Computed values

crystal, symmetry, theory, remark, result
tantalum(IV) chloride (TaCl4), #12, MACE-MPA-0+D3(BJ) (machine-learned potential), -, unit cell volume 492.5 Å³; number of formula units Z 4
SnPt6Nb, #123, DFT (PBEsol), -, unit cell volume (Z = 1) 126.3 Å³; volume per atom 15.79 Å³
La4SiAs2, #122, r2SCAN+rVV10, -, unit cell volume 783.4 Å³; number of formula units Z 4; volume per atom 27.98 Å³
BiEr2Na3S6, #12, r2SCAN meta-GGA, -, unit cell volume (Z = 2) 545.0 Å³
Ga2YGe2, #164, vdW-DF2, -, unit cell volume 120.4 Å³; number of formula units Z 1
ReWMo3S9Te, #8, r2SCAN+D3(BJ), -, unit cell volume (Z = 2) 564.9 Å³
C48H20Cl4, #2, r2SCAN+D3(BJ), -, unit cell volume 746.5 Å³; number of formula units Z 1; volume per atom 10.37 Å³
Ni2TlO4, #227, r2SCAN meta-GGA, -, unit cell volume 638.4 Å³; number of formula units Z 8; volume per atom 11.40 Å³
AgScSr2Te4, #10, HSE06 hybrid DFT, -, unit cell volume (Z = 1) 253.6 Å³
gallium monophosphide (GaP), -, CHGNet 0.3.0 (machine-learned potential), -, unit cell volume (8 atoms) 166.6 Å³; volume per atom 20.82 Å³
Zn2Ta3Zr, #42, DFT (PBEsol), -, unit cell volume 405.1 Å³; number of atoms in the cell 24; volume per atom 16.88 Å³
Al2NiMn, #123, DFT (PBE), -, unit cell volume 50.37 Å³; number of atoms in the cell 4
AlInSrTe2Se2, #30, DFT (PBEsol), -, unit cell volume 431.4 Å³; number of atoms in the cell 14; volume per atom 30.82 Å³
Ti2NSb, #160, r2SCAN meta-GGA, -, unit cell volume (hexagonal axes) 173.7 Å³; number of formula units Z 3; volume per atom 14.48 Å³
Bi4Au3Nd3, #220, r2SCAN meta-GGA, -, unit cell volume 1083 Å³; number of atoms in the cell 40
Co5Ga3Al2, R-3m, DFT (PBE), -, "unit cell volume (hexagonal axes, 30 atoms) 354.1 Å³; volume per atom 11.80 Å³"
Sn3HfO8, #115, DFT (PBEsol), -, unit cell volume (Z = 1) 135.5 Å³
CuAuSi, #216, DFT (PBEsol), -, unit cell volume 186.7 Å³; number of atoms in the cell 12; volume per atom 15.56 Å³
GaCo4Be2Ge, #166, DFT (PBEsol), -, unit cell volume (hexagonal axes) 243.5 Å³; number of formula units Z 3
Al2Zn2S2Se3, #164, rVV10, -, unit cell volume 198.1 Å³; number of formula units Z 1
wurtzite-derived Mg2SbN3, -, DFT (PBEsol), -, unit cell volume (24 atoms) 324.8 Å³; volume per atom 13.54 Å³
NbTa, #141, PET-OMat-S (machine-learned potential), -, unit cell volume (8 atoms) 146.4 Å³
In14Hf7Zr13N30, Pm, r2SCAN meta-GGA, -, unit cell volume (64 atoms) 977.9 Å³; volume per atom 15.28 Å³
CoIrMo, #11, DFT (PBEsol), -, unit cell volume (Z = 2) 78.47 Å³
A15 IrMo3, -, r2SCAN meta-GGA, -, unit cell volume (Z = 2) 122.5 Å³; volume per atom 15.31 Å³
Ti2Cr2C3, R-3m, HSE06 hybrid DFT, "doubtful: a missing or small moment may come from starting with too little spin, or none", "unit cell volume (hexagonal axes, Z = 3) 209.9 Å³"
Ti2Mg2BaO7, #35, DFT (PBEsol), -, unit cell volume (48 atoms) 552.7 Å³
SnInCu10, #12, PET-MAD-S 1.6 (machine-learned potential), -, unit cell volume 315.3 Å³; number of atoms in the cell 24
Zr, Fm-3m, EAM (force field), -, unit cell volume 93.06 Å³; number of atoms in the cell 4
SnRu2La2, #127, r2SCAN meta-GGA, -, unit cell volume 233.7 Å³; number of atoms in the cell 10
Zn2Pb2STe3, #6, DFT (PBEsol), -, unit cell volume 232.6 Å³; number of formula units Z 1
IrCdRbI4Cl2, #5, r2SCAN+D3(BJ)-ATM+SOC, -, unit cell volume (18 atoms) 659.8 Å³; volume per atom 36.66 Å³